DFT results

Calculations on F-43m ZnSe(100) on F-43m AlAs(100), fit 2 with HSE06 (remark: this method missed its lab check) yield a conduction offset (film less substrate) of 0.20 eV.